Compound, Symmetry, Method, Refractive index at 589 nm for light polarized at 12° to a, Refractive index for 589 nm light polarised at an angle of 28° to the b-axis, Refractive index at 41° from [001] at a wavelength of 589 nm
C₂₀H₁₇NO₂, "P1, #1", r2SCAN+rVV10 shifted to the HSE06 gap, 1.56, 2.10, 2.27